compound & space group & method & remark & total magnetic moment [μB per formula unit] \\
\hline
MoFeCo & Cmcm & PBE & another spin order may be lower & 1.7 \\
BiRuO3 & R3m & LDA+U & - & 0.02 \\
Mn5 Si16 V3 & P2$_1$/m & r2SCAN & the magnetic order is undecided & 1.9 \\
O9 Sb2 W2 & Pbcn & r²SCANh & - & 0.00 \\
Mo1 Se4 V1 & P$\bar{6}$m2 & BEEF-vdW & - & 0.99 \\
Fe4 Ni1 Pt5 & P4/mmm & r2SCAN & - & 15.43 \\
double perovskite Sr$_2$LuBiO$_6$ & - & r2SCAN & - & 0.00 \\
Ac6 As1 S5 & C2/m & r2SCAN & - & 0.00 \\